First-principles data

HSE06 with spin–orbit coupling predicts that holes in the valence band of Ti2In2O7 [C2/m, #12] has a thermopower at 300 K for a doping level of 1e+18 cm⁻³ of 762 μV/K, a thermopower at 300 K for a doping level of 1e+19 cm⁻³ of 564 μV/K, a thermopower at 300 K for a doping level of 1e+20 cm⁻³ of 367 μV/K and a thermopower at 300 K for a doping level of 1e+21 cm⁻³ of 177 μV/K.
HSE06 with spin–orbit coupling predicts that holes in the valence band of SiNF [Pmn2_1, #31] has a thermopower at 300 K for a doping level of 1e+18 cm⁻³ of 594 μV/K, a thermopower at 300 K for a doping level of 1e+19 cm⁻³ of 397 μV/K, a thermopower at 300 K for a doping level of 1e+20 cm⁻³ of 208 μV/K and a thermopower at 300 K for a doping level of 1e+21 cm⁻³ of 73 μV/K.
r2SCAN with spin–orbit coupling predicts that conduction electrons in AlBa2H7 [C2/c, #15] has a thermopower at 300 K for a doping level of 1e+18 cm⁻³ of -608 μV/K, a thermopower at 300 K for a doping level of 1e+19 cm⁻³ of -410 μV/K, a thermopower at 300 K for a doping level of 1e+20 cm⁻³ of -218 μV/K and a thermopower at 300 K for a doping level of 1e+21 cm⁻³ of -63 μV/K.
r2SCAN with spin–orbit coupling gives holes in the valence band of SnPbTe2 [R-3m, #166] (remark: The undoped crystal's own electrons and holes change the coefficient by 10 μV/K or more up to 10¹⁸ per cm³ at 300 K, up to 10¹⁹ at 600 K and up to 10²⁰ at 900 K, and the second set's often at heavier doping and lower temperature too. Those values hang on the gap, and on giving electrons and holes the same relaxation time. r2SCAN usually makes a gap too narrow. HSE06 gives these bands a gap of 0.06 eV) a thermopower at 300 K for a doping level of 1e+18 cm⁻³ of 156 μV/K, a thermopower at 300 K for a doping level of 1e+19 cm⁻³ of 121 μV/K, a thermopower at 300 K for a doping level of 1e+20 cm⁻³ of 114 μV/K and a thermopower at 300 K for a doping level of 1e+21 cm⁻³ of 42 μV/K.
HSE06 with spin–orbit coupling predicts that conduction electrons in As8Te9 [R-3m, #166] has a thermopower at 300 K for a doping level of 1e+18 cm⁻³ of -70 μV/K, a thermopower at 300 K for a doping level of 1e+19 cm⁻³ of -77 μV/K and a thermopower at 300 K for a doping level of 1e+20 cm⁻³ of -47 μV/K.
HSE06 with spin–orbit coupling predicts that holes in Nb2PdS6 [C2/m] has a thermopower at 300 K for a doping level of 1e+18 cm⁻³ of -20 μV/K, a thermopower at 300 K for a doping level of 1e+19 cm⁻³ of 8 μV/K, a thermopower at 300 K for a doping level of 1e+20 cm⁻³ of 91 μV/K and a thermopower at 300 K for a doping level of 1e+21 cm⁻³ of 13 μV/K.
r2SCAN with spin–orbit coupling predicts that holes in the valence band of SnSrBa2S4 [Imma, #74] has a thermopower at 300 K for a doping level of 1e+18 cm⁻³ of 622 μV/K, a thermopower at 300 K for a doping level of 1e+19 cm⁻³ of 424 μV/K, a thermopower at 300 K for a doping level of 1e+20 cm⁻³ of 238 μV/K and a thermopower at 300 K for a doping level of 1e+21 cm⁻³ of 95 μV/K.
HSE06 with spin–orbit coupling gives holes in the valence band of VAg3Se2S2 [Cmm2, #35] a thermopower at 300 K for a doping level of 1e+18 cm⁻³ of 474 μV/K, a thermopower at 300 K for a doping level of 1e+19 cm⁻³ of 284 μV/K, a thermopower at 300 K for a doping level of 1e+20 cm⁻³ of 152 μV/K and a thermopower at 300 K for a doping level of 1e+21 cm⁻³ of 65 μV/K.
r2SCAN with spin–orbit coupling gives holes in the valence band of Ta2Ca2O7 [Fd-3m, #227] a thermopower at 300 K for a doping level of 1e+18 cm⁻³ of 697 μV/K, a thermopower at 300 K for a doping level of 1e+19 cm⁻³ of 499 μV/K, a thermopower at 300 K for a doping level of 1e+20 cm⁻³ of 304 μV/K and a thermopower at 300 K for a doping level of 1e+21 cm⁻³ of 132 μV/K.
HSE06 with spin–orbit coupling gives conduction electrons in TaCuF6 [R-3, #148] (remark: The electrons are so heavy that they may hop rather than move in bands, which the calculation assumes) a thermopower at 300 K for a doping level of 1e+18 cm⁻³ of -846 μV/K, a thermopower at 300 K for a doping level of 1e+19 cm⁻³ of -648 μV/K, a thermopower at 300 K for a doping level of 1e+20 cm⁻³ of -450 μV/K and a thermopower at 300 K for a doping level of 1e+21 cm⁻³ of -251 μV/K.
r2SCAN with spin–orbit coupling gives holes in the valence band of AlInSeS2 [Cmc2_1, #36] a thermopower at 300 K for a doping level of 1e+18 cm⁻³ of 620 μV/K, a thermopower at 300 K for a doping level of 1e+19 cm⁻³ of 422 μV/K, a thermopower at 300 K for a doping level of 1e+20 cm⁻³ of 234 μV/K and a thermopower at 300 K for a doping level of 1e+21 cm⁻³ of 86 μV/K.
HSE06 with spin–orbit coupling gives electrons in Ge7Si9 [P1] a thermopower at 300 K for a doping level of 1e+18 cm⁻³ of -511 μV/K, a thermopower at 300 K for a doping level of 1e+19 cm⁻³ of -315 μV/K, a thermopower at 300 K for a doping level of 1e+20 cm⁻³ of -134 μV/K and a thermopower at 300 K for a doping level of 1e+21 cm⁻³ of -38 μV/K.
HSE06 with spin–orbit coupling gives conduction electrons in ordered Mg0.5Zn0.5Se0.5S0.5 [R3m, #160] a thermopower at 300 K for a doping level of 1e+18 cm⁻³ of -277 μV/K, a thermopower at 300 K for a doping level of 1e+19 cm⁻³ of -109 μV/K and a thermopower at 300 K for a doping level of 1e+20 cm⁻³ of -28 μV/K.
r2SCAN with spin–orbit coupling predicts that conduction electrons in BaTe2F10 [C2/c, #15] has a thermopower at 300 K for a doping level of 1e+18 cm⁻³ of -601 μV/K, a thermopower at 300 K for a doping level of 1e+19 cm⁻³ of -404 μV/K, a thermopower at 300 K for a doping level of 1e+20 cm⁻³ of -213 μV/K and a thermopower at 300 K for a doping level of 1e+21 cm⁻³ of -56 μV/K.
HSE06 with spin–orbit coupling predicts that conduction electrons in α-Bi2Mg3 has a thermopower at 300 K for a doping level of 1e+18 cm⁻³ of -35 μV/K, a thermopower at 300 K for a doping level of 1e+19 cm⁻³ of -35 μV/K, a thermopower at 300 K for a doping level of 1e+20 cm⁻³ of -35 μV/K and a thermopower at 300 K for a doping level of 1e+21 cm⁻³ of -30 μV/K.
r2SCAN with spin–orbit coupling predicts that holes in the valence band of ordered Mg0.25Cd0.75Te [P-43m, #215] has a thermopower at 300 K for a doping level of 1e+18 cm⁻³ of 493 μV/K, a thermopower at 300 K for a doping level of 1e+19 cm⁻³ of 297 μV/K, a thermopower at 300 K for a doping level of 1e+20 cm⁻³ of 125 μV/K and a thermopower at 300 K for a doping level of 1e+21 cm⁻³ of 37 μV/K.
HSE06 with spin–orbit coupling gives holes in the valence band of Ba2BN2F [Pnma, #62] a thermopower at 300 K for a doping level of 1e+18 cm⁻³ of 598 μV/K, a thermopower at 300 K for a doping level of 1e+19 cm⁻³ of 401 μV/K, a thermopower at 300 K for a doping level of 1e+20 cm⁻³ of 213 μV/K and a thermopower at 300 K for a doping level of 1e+21 cm⁻³ of 86 μV/K.
HSE06 with spin–orbit coupling gives holes in BaAuTeF [P4/nmm] a thermopower at 300 K for a doping level of 1e+18 cm⁻³ of 484 μV/K, a thermopower at 300 K for a doping level of 1e+19 cm⁻³ of 287 μV/K, a thermopower at 300 K for a doping level of 1e+20 cm⁻³ of 102 μV/K and a thermopower at 300 K for a doping level of 1e+21 cm⁻³ of 38 μV/K.
r2SCAN with spin–orbit coupling gives holes in the valence band of TaBa3NaO6 [R-3c, #167] (remark: The holes are so heavy that they may hop rather than move in bands, which the calculation assumes) a thermopower at 300 K for a doping level of 1e+18 cm⁻³ of 762 μV/K, a thermopower at 300 K for a doping level of 1e+19 cm⁻³ of 564 μV/K, a thermopower at 300 K for a doping level of 1e+20 cm⁻³ of 365 μV/K and a thermopower at 300 K for a doping level of 1e+21 cm⁻³ of 168 μV/K.
r2SCAN with spin–orbit coupling predicts that holes in HgBeS2 [Pna21] has a thermopower at 300 K for a doping level of 1e+18 cm⁻³ of 539 μV/K, a thermopower at 300 K for a doping level of 1e+19 cm⁻³ of 345 μV/K, a thermopower at 300 K for a doping level of 1e+20 cm⁻³ of 172 μV/K and a thermopower at 300 K for a doping level of 1e+21 cm⁻³ of 68 μV/K.
r2SCAN with spin–orbit coupling predicts that conduction electrons in Cu2Bi2O2TeS [P4mm, #99] (remark: The undoped crystal's own electrons and holes change the coefficient by 10 μV/K or more up to 10¹⁹ per cm³ at 300 K, up to 10²⁰ at 600 K and up to 10²⁰ at 900 K, and the second set's often at heavier doping and lower temperature too. Those values, of which some even have their sign reversed, hang on the gap, and on giving electrons and holes the same relaxation time. r2SCAN usually makes a gap too narrow. HSE06 gives these bands a gap of 0.27 eV) has a thermopower at 300 K for a doping level of 1e+18 cm⁻³ of 27 μV/K, a thermopower at 300 K for a doping level of 1e+19 cm⁻³ of -56 μV/K, a thermopower at 300 K for a doping level of 1e+20 cm⁻³ of -77 μV/K and a thermopower at 300 K for a doping level of 1e+21 cm⁻³ of -38 μV/K.
r2SCAN with spin–orbit coupling predicts that holes in the valence band of Li6TeO6 [R-3, #148] (remark: The holes are so heavy that they may hop rather than move in bands, which the calculation assumes) has a thermopower at 300 K for a doping level of 1e+18 cm⁻³ of 829 μV/K, a thermopower at 300 K for a doping level of 1e+19 cm⁻³ of 630 μV/K, a thermopower at 300 K for a doping level of 1e+20 cm⁻³ of 432 μV/K and a thermopower at 300 K for a doping level of 1e+21 cm⁻³ of 231 μV/K.
r2SCAN with spin–orbit coupling predicts that holes in the valence band of HfCaSiO5 [C2/c, #15] has a thermopower at 300 K for a doping level of 1e+18 cm⁻³ of 726 μV/K, a thermopower at 300 K for a doping level of 1e+19 cm⁻³ of 528 μV/K, a thermopower at 300 K for a doping level of 1e+20 cm⁻³ of 328 μV/K and a thermopower at 300 K for a doping level of 1e+21 cm⁻³ of 120 μV/K.
HSE06 with spin–orbit coupling gives holes in the valence band of GaRbH2AsO4F3 [C2/c, #15] (remark: The holes are so heavy that they may hop rather than move in bands, which the calculation assumes) a thermopower at 300 K for a doping level of 1e+18 cm⁻³ of 784 μV/K, a thermopower at 300 K for a doping level of 1e+19 cm⁻³ of 586 μV/K, a thermopower at 300 K for a doping level of 1e+20 cm⁻³ of 387 μV/K and a thermopower at 300 K for a doping level of 1e+21 cm⁻³ of 189 μV/K.